Simulation summary

We ran PBE on RuFe [Pm-3m] (remark: other calculations of this phase find no net moment) and found that its magnetic moment is 3.01 μB/formula unit. We ran r2SCAN on Li₂FeTe₂ [Ibam] and found that its magnetic moment is 0.00 μB per formula unit.